Computed values

formula; symmetry; functional; remark; result
tetragonal Ru2Sr3O7; -; AM05; -; magnetic moment per formula unit 2.89 μB
orthorhombic TaTiNdO6; #33; r²SCAN; 4f moments left out; total spin moment 0.00 μB/formula unit
BiB2Se6; P42/mnm; r2SCAN+rVV10; -; net moment 0.00 μB/formula unit
hexagonal TiTaCN; #187; PBEsol; -; net magnetic moment 0.15 μB/formula unit
hexagonal Hf2S; #194; HSE06+D3; -; total spin moment per formula unit 0.00 μB
monoclinic Pd2O3; #10; r²SCAN; -; magnetic moment 0.00 μB/formula unit
rhombohedral Tl4CsCl5; #166; r²SCAN; -; net moment per formula unit 0.00 μB
tetragonal Co2TmGe2; #139; r²SCAN; other calculations of this phase find no net moment; total magnetic moment 1.57 μB per formula unit
tetragonal Al8Co4RhIr3; #123; BEEF-vdW; another spin order may be lower; total spin moment 0.88 μB per formula unit
marcasite-type OsAs2; -; r²SCAN; -; magnetic moment 0.00 μB per formula unit
BaSnNbN3; P21/c; r²SCAN; -; magnetic moment per formula unit 0.00 μB
monoclinic W2Rb3O8; #12; HSE06; the magnetic order is undecided; net magnetic moment 1.00 μB per formula unit
hexagonal Zr3Sc4As3; #186; PBE; -; net moment per formula unit 0.00 μB
rhombohedral Na2MoO6Te; #146; r²SCAN; -; magnetic moment 0.00 μB per formula unit
K4In4Ge19; P-43n; r²SCAN; -; magnetic moment 0.00 μB/formula unit
rhombohedral Ni12Co5Y2; #166; r²SCAN; -; total magnetic moment per formula unit 15.27 μB
triclinic Ag3CuIn2S6O24; #2; r2SCANh; the magnetic order is undecided; M_tot per f.u. 2.00 μB
triclinic Cu2MgP2O8; #1; r2SCAN+U; -; magnetic moment 0.00 μB/formula unit
tetragonal Zr3As; #82; r²SCAN; -; net magnetic moment 0.00 μB/formula unit
monoclinic Mn2Cl5; #4; r2SCAN+U+rVV10; -; total spin moment 0.00 μB per formula unit
Hf7O8N4; P1; r2SCAN+rVV10; -; magnetic moment 0.00 μB/formula unit
orthorhombic W2Ti3C4N; #51; r²SCAN; -; magnetic moment 0.00 μB/formula unit
Ga23TaB8N32; P1; HSE06; -; total spin moment 2.00 μB per formula unit
orthorhombic Ni7Sr3N4; #71; r²SCAN; -; net moment per formula unit 0.00 μB
L12 Ni3Cr; -; PBEsol; -; total spin moment per formula unit 2.14 μB
tetragonal MnC2N2; #102; r²SCAN; -; net magnetic moment 0.00 μB/formula unit
Rb2Os2O9; P-1; r²SCAN; -; magnetic moment 0.00 μB per formula unit
orthorhombic InScRa2O5; #46; r²SCAN; -; total magnetic moment per formula unit 0.00 μB
orthorhombic FeNaF3; #63; PBEsol; other calculations of this phase find no net moment; total magnetic moment per formula unit 4.0 μB
monoclinic Sn2AgSb3; #9; r2SCAN+rVV10; -; magnetic moment per formula unit 0.00 μB
orthorhombic Sn3FeMn2; #65; r²SCAN; other calculations of this phase find no net moment; net magnetic moment 8.60 μB/formula unit
Nb2WHTe6; Cm; r²SCAN; -; total magnetic moment 0.00 μB per formula unit